First-principles data

DFT-r2SCAN gives Ga3NiPt4Y2 (P-4m2, #115) a ΔH_f of -0.95 eV/atom. r2SCAN+rVV10 predicts that non-crystalline 31.6La2O3–57.9HfO2–10.5ZrO2 (mol%) (remark: a learned potential made the glass) has a Cahill minimum lattice thermal conductivity at 300 K of 0.80 W/m·K, a high-temperature amorphous limit of thermal conductivity (Cahill–Pohl) of 0.87 W/m·K, a compressional wave velocity of 4.62 km s⁻¹ and a transverse elastic wave velocity of 2.37 km s⁻¹. DFT-r2SCAN gives Ca3Cu4(010) surface (Immm, #71) (slab: large) a r²SCAN adsorption energy of F of -2.571 eV. DFT-r2SCAN predicts that Ge2In3PdSc3 (P-62m, #189) has a reflectivity at 450 nm of 52 %, a reflectivity at 550 nm of 49 %, a reflectivity at 633 nm of 52 % and a reflectivity at 650 nm of 53 %. MACE-MPA-0 (machine-learned potential) predicts that AgCs2I (R3m, #160) has a volume per atom of 59.1 Å^3/atom. DFT-HSE06 gives the (210) surface of SrCaTi2O6 (Pmc21) (ending in O over O, O and SrCaTi2, from the bulk band edges) a surface ionization potential (IP) of 7.58 eV. r2SCAN with HSE06 band edges predicts that Al on Hf's site in Sr3CaHf4O12 (Pm) (site 2c at 0.99 0.25 0.47) has a PL FWHM (300 K, electron capture, initial charge 0) of 0.69 eV. DFT-r2SCAN predicts that Mg2RhSi2 (P4/mbm, #127) has an EFG V_zz (Mg) of -0.39 ×10²¹ V/m², an asymmetry parameter of the electric field gradient at Mg of 0.28, an absolute value of the nuclear quadrupole coupling constant of magnesium of 1.90 MHz, a highest Mg NQR frequency of 0.562 MHz, an EFG V_zz (Rh) of 11.1 ×10²¹ V/m² and an asymmetry parameter of the electric field gradient at Rh of 0.00. DFT-r2SCAN gives AlCu2Ni (Pmmn, #59) a per-atom electron population of the occupied Cu(3d) states of 9.7, a normalized first moment of the occupied Cu 3d projected density of states about E_F of -3.45 eV, a per-atom electron population of the occupied Ni(3d) states of 9.0, a normalized first moment of the occupied Ni 3d projected density of states about E_F of -1.78 eV, a per-atom electron population of the occupied Al(3p) states of 2.7 and a normalized first moment of the occupied Al 3p projected density of states about E_F of -4.11 eV. SevenNet-l3i5 (machine-learned potential) gives Ge3Sn (R-3m, #166) ([11-20] axis strained by +3%, remaining dimensions unchanged) a lowest zone-center optical phonon frequency (negative if imaginary) of 34.58 1/cm. DFT-r2SCAN gives Ga2MnPd8 (C2/m, #12) a highest spin moment in any atom-centred sphere of 4.16 Bohr magnetons. DFT-HSE06 predicts that Ni12P7Yb2 (P-6, #174) has a ΔH_f of -0.72 eV/atom. r2SCAN+rVV10 gives a random mixed crystal of Al0.125Sc1.875Te3 (Fddd, #70) a mixing enthalpy of 7.4 meV/atom, a symmetric Margules parameter W of 0.317 eV per shared site, a mass density of 5.28 g/cm3 and a deviation from Vegard's law, (V − V_Vegard)/V_Vegard of 0.2 %. DFT-r2SCAN gives CoMg2Y2 (C2/c, #15) a volume per atom of 24.2 Å^3/atom. DFT-r2SCAN gives a neutral N-site vacancy (VN) in AlN8Ti7 (Fm-3m, #225) (N-rich limit) a defect formation energy of 2.98 eV. TASK gives Cu2O11Ta4 (C2/c, #15) an excess of the minimum direct energy gap over E_g (DFT, TASK functional) of 0.20 eV.